Computed values

DFT-HSE06 run on Zn3STeSe in Cc finished: volume of the unit cell (24 atoms) = 570.7 Å³, volume per atom = 23.78 Å³
DFT (LDA) run on ScGaN2 in P3m1 finished: volume of the unit cell = 150.0 Å³, number of atoms in the cell = 12, volume per atom = 12.50 Å³